First-principles data

| Formula | Space group | Method | Remark | Result |
|---|---|---|---|---|
| Ba<sub>3</sub>AsO | Pnma | r2SCAN+rVV10 | - | volume of the unit cell 588.8 Å³; number of atoms in the cell 20 |
| Ba<sub>2</sub>HfTaO<sub>6</sub> | P4/mmm | MACE-MPA-0 (machine-learned potential) | - | unit-cell volume 145.3 Å³; number of formula units Z 1; volume per atom 14.53 Å³ |
| VMnFeGa | P-43m | r2SCAN | doubtful: the cell isn't fully relaxed | volume of the unit cell 197.4 Å³; number of formula units Z 4 |
| Ag<sub>2</sub>BiGaO<sub>4</sub> | P-3m1 | r2SCAN | - | volume of the conventional unit cell (Z = 1) 118.0 Å³; volume per atom 14.74 Å³ |
| LaCoH<sub>6</sub> | R-3m | PET-OMat-S (machine-learned potential) | - | volume of the unit cell (hexagonal axes) 202.0 Å³; number of formula units Z 3 |
| SiSe<sub>2</sub> | I-42d | HSE06+D3(BJ) | - | cell volume V (12 atoms) 288.8 Å³ |
| PbCu(CO<sub>3</sub>)<sub>2</sub> | P-1 | r2SCAN | - | volume of the conventional unit cell (Z = 1) 119.1 Å³; volume per atom 11.91 Å³ |
| Rb<sub>2</sub>Mn<sub>3</sub>Se<sub>4</sub> | C222 | r2SCAN | - | unit cell volume (Z = 2) 498.6 Å³; volume per atom 27.70 Å³ |
| MgZnO2 | C2/m | PET-MAD-S 1.6 (machine-learned potential) | - | cell volume V 304.0 Å³; number of atoms in the cell 32 |
| MoSbO5 | Pc | r2SCAN+rVV10 | - | cell volume 702.8 Å³; number of formula units Z 8; volume per atom 12.55 Å³ |
| SiC | P3m1 | Tersoff (force field) | - | cell volume V (10 atoms) 100.9 Å³; volume per atom 10.09 Å³ |
| SrSeO<sub>4</sub> | P2<sub>1</sub>/c | RPBE | - | cell volume V (Z = 4) 388.8 Å³ |